[N12] Co3CuInSb (P3m1, No. 156) (remark: another spin order may be lower): magnetic moment = 0.91 μB/formula unit
[DFT-PBE] Gd2SeO (R-3m, No. 166): magnetic moment = 0.00 μB/formula unit
[DFT-r2SCAN] lithium magnesium borate (LiMgBO3) (C2/c, No. 15): magnetic moment = 0.00 μB/formula unit
[HISS] LaSm3N4 (Pm-3m, No. 221) (remark: another spin order may be lower): magnetic moment = 15.00 μB/formula unit
[DFT-PBE] Mg4LaCo (P-62m, No. 189): magnetic moment = 0.14 μB/formula unit
[r2SCAN+U] strontium nickelate (SrNiO3) (P6_3cm, No. 185): magnetic moment = 0.00 μB/formula unit
[DFT-r2SCAN] Cd2ZnGe3O9 (P-3, No. 147): magnetic moment = 0.00 μB/formula unit
[DFT-r2SCAN] NaPaPd6 (P4/mmm): magnetic moment = 0.00 μB/formula unit
[rVV10] V2TiS5Te (P3m1) (remark: another spin order may be lower): magnetic moment = 1.64 μB/formula unit
[r2SCAN+rVV10] CaZnSb2 (I4/mmm): magnetic moment = 0.00 μB/formula unit
[DFT-HSE06] Rb3AgO (Pm-3m, No. 221): magnetic moment = 0.00 μB/formula unit
[DFT-PBE] Eu4O3Cl2 (P-3m1, No. 164): magnetic moment = 0.00 μB/formula unit
[r2SCAN+rVV10] Hg3(SO4)S2 (Cmc2_1, No. 36): magnetic moment = 0.00 μB/formula unit
[DFT-r2SCAN] Zr3BN (Cmcm, No. 63): magnetic moment = 0.00 μB/formula unit
[DFT-PBE] UMo8 (R-3, No. 148): magnetic moment = 0.00 μB/formula unit
[revPBE+D3] NbSe3 (P21/m): magnetic moment = 0.00 μB/formula unit